Formula; Space group; Case; Theory; Remark; Result
WSeBr4; Cc, #9; -; DFT (r2SCAN); -; calculated direct band gap 1.53 eV
MgGd2SeS3; R-3m, #166; -; hybrid DFT (HSE06); -; calculated direct band gap 2.30 eV
AlSbO4; I41md, #109; -; hybrid DFT (HSE06); -; calculated direct band gap 3.46 eV
LiMgCd3P3; Cm; -; hybrid DFT (HSE06); -; calculated direct band gap 1.21 eV
K2CdGeO4; I-4; -; r2SCANh; -; "calculated direct band gap 3.89 eV; ρ 4.12 g/cm³; E_compound − E_competing phases -1 meV per atom"
BiSrLi; Pnma, #62; -; hybrid DFT (HSE06); -; "calculated direct band gap 1.04 eV; calculated band gap with SOC 0.48 eV"
Ba3(O2)2I2; C2/c; -; hybrid DFT (HSE06); -; calculated direct band gap 4.69 eV
AcLuCl6; P312, #149; -; hybrid DFT (HSE06); -; calculated direct band gap 6.41 eV
VMgO3; P-1, #2; ISPIN = 1; DFT (PBE); -; calculated direct band gap 0.47 eV
Nd2TiS5; Pbam; -; hybrid DFT (HSE06); 4f levels left out; calculated direct band gap 0.35 eV
La3Cu3Bi4; I-43d; -; hybrid DFT (HSE06); -; calculated direct band gap 0.59 eV
Hg5TlCl11; C2/m, #12; -; hybrid DFT (HSE06); -; calculated direct band gap 4.27 eV